Mn3Si (Pm-3n, no. 223) by DFT-r2SCAN (remark: doubtful: the run may have ended in a false, metastable or unconverged electronic or spin state) => density of states within about 0.2 eV of the Fermi level 0.724 states/eV per atom, spin polarisation near the Fermi level 46.40 %, shear modulus (Hill average) 68.28 GPa, Young's modulus (Hill average) 189.9 GPa, elastic constant C11 379.8 GPa, elastic constant C12 245.0 GPa
HfZrTa2Ge2 (I4mm, no. 107), ε_[110] = -0.5%, uniaxial by DFT-r2SCAN => density of states within about 0.2 eV of the Fermi level 0.400 states/eV per atom, energy relative to the unstrained cell 0.449 meV/atom, uniaxial stress, positive in tension -1.680 GPa